{"formula": "Cu4Al4Se7S", "sg": "Imm2", "xc": "r2SCAN", "cell volume V [Å³]": 675.7, "number of formula units Z": 2}